Calculated properties

Calculations on Ag2InSbO6 [#15] with r²SCAN+rVV10 yield a density ρ of 7.12 g cm⁻³, a decomposition energy (negative if stable) of 78 meV atom⁻¹, a cohesion energy of 3.96 eV per atom and a Fermi-level density of states of 0.35 per eV per atom. With r²SCAN+rVV10, we obtain for Ba2RhIr [#160] a density ρ of 6.68 g cm⁻³. With r²SCAN+rVV10, we obtain for amorphous Si0.71B0.24P0.05O1.91 (remark: a learned potential made the glass; the cells have voids) a density ρ of 2.12 g cm⁻³. With r²SCAN, we obtain for MgBH3 [#62] a density ρ of 1.42 g cm⁻³, a decomposition energy (negative if stable) of 89 meV atom⁻¹ and a cohesion energy of 3.16 eV per atom. Calculations on Na4ScAs [P4/nmm] with r²SCAN yield a density ρ of 1.84 g cm⁻³, a decomposition energy (negative if stable) of 27 meV atom⁻¹, a cohesion energy of 2.37 eV per atom and a Fermi-level density of states of 0.37 per eV per atom. With r²SCAN, we obtain for DySb (dysprosium monoantimonide) [#225] a density ρ of 7.98 g cm⁻³, a decomposition energy (negative if stable) of -303 meV atom⁻¹ and a Fermi-level density of states of 0.11 per eV per atom. With r²SCAN, we obtain for Ti2Al [P63/mmc] a density ρ of 4.13 g cm⁻³, a decomposition energy (negative if stable) of 5 meV atom⁻¹, a cohesion energy of 4.66 eV per atom and a Fermi-level density of states of 1.00 per eV per atom. With r²SCAN+rVV10, we obtain for Ba3La2Sb4 [P21/c] a density ρ of 5.75 g cm⁻³, a decomposition energy (negative if stable) of 28 meV atom⁻¹ and a cohesion energy of 4.32 eV per atom. Calculations on BaCd2V2O8 [#142] with r²SCAN+U yield a density ρ of 5.20 g cm⁻³ and a decomposition energy (negative if stable) of -9 meV atom⁻¹. Calculations on Sm2O2(CO3) (samarium dioxymonocarbonate) [#63] with r²SCAN yield a density ρ of 6.28 g cm⁻³ and a decomposition energy (negative if stable) of -74 meV atom⁻¹. With r²SCAN+rVV10, we obtain for BaSrZrS4 [I4mm] a density ρ of 3.93 g cm⁻³. Calculations on UCo5Si3 [P4/mmm] with PBEsol yield a density ρ of 9.176 g cm⁻³, an average nearest-neighbor distance ⟨d_NN⟩ of 2.368 angstrom, a length of lattice vector a of 3.846 angstrom, a lattice parameter c of 7.548 angstrom and a d_avg (Co site to first-shell neighbours) of 2.399 angstrom. Calculations on In19Se18 [#164] with r²SCAN+rVV10 yield a density ρ of 5.11 g cm⁻³, a cohesion energy of 3.25 eV per atom and a Fermi-level density of states of 0.161 per eV per atom. Calculations on Heusler TaCo2Al ([110] axis strained uniaxially by -2.25%) with r²SCAN yield a density ρ of 10.53 g cm⁻³, an average nearest-neighbor distance ⟨d_NN⟩ of 2.533 angstrom, a minimum first-shell distance around Co of 2.531 angstrom, a longest Co–X distance (X = first-shell neighbor) of 2.580 angstrom and a mean strain normal to the load axis of 0.616 %. Calculations on In4N3P [Cc] with r²SCAN yield a density ρ of 6.212 g cm⁻³, an average nearest-neighbor distance ⟨d_NN⟩ of 2.214 angstrom, a length of lattice vector a of 7.355 angstrom, a b lattice parameter of 12.90 angstrom, a lattice parameter c of 7.019 angstrom and a lattice angle β of the conventional cell of 121.3 degrees. Calculations on amorphous Hf0.74Ta0.18Ge0.08O2.09 with r²SCAN+rVV10 (remark: a learned potential made the glass) yield a density ρ of 8.67 g cm⁻³. With r²SCAN+U, we obtain for InVO3 [#186] a density ρ of 5.98 g cm⁻³ and a decomposition energy (negative if stable) of 91 meV atom⁻¹. Calculations on hexagonal lanthanum oxysulphide with r²SCAN+rVV10 yield a density ρ of 5.77 g cm⁻³, a decomposition energy (negative if stable) of -117 meV atom⁻¹ and a cohesion energy of 6.95 eV per atom. In experiments on it, the density is 5.81 g/cm³ (hexagonal). With r²SCAN+U, we obtain for Ba2TiO3F [#129] a density ρ of 5.71 g cm⁻³. With r²SCAN+rVV10, we obtain for Sr2ZnTaO5F [#7] a density ρ of 6.70 g cm⁻³ and a cohesion energy of 5.99 eV per atom. Calculations on ZnMnTeO6 [#163] with r²SCAN+U yield a density ρ of 5.92 g cm⁻³ and a decomposition energy (negative if stable) of -12 meV atom⁻¹. With r²SCAN, we obtain for Ti4MoTe4 [I4/m] a density ρ of 6.40 g cm⁻³. Calculations on amorphous hafnium silicon aluminum oxynitride (Si/(Hf+Si+Al) = 0.36, Al/(Hf+Si+Al) = 0.24, N/(N+O) = 0.45) with r²SCAN+rVV10 (remark: a learned potential made the glass) yield a density ρ of 6.131 g cm⁻³, a Young's modulus (Y) of 158.690 GPa, an average cation CN of 4.849, an average bond length d_avg of 1.944 angstrom and a formation energy E_f of -2.398 eV per atom. With r²SCAN, we obtain for Ti2GaN MAX phase a density ρ of 5.77 g cm⁻³, a decomposition energy (negative if stable) of 56 meV atom⁻¹, a cohesion energy of 5.52 eV per atom and a Fermi-level density of states of 0.42 per eV per atom. Experimentally, it has a density of 5.75 g/cm³ (theoretical density from lattice parameters).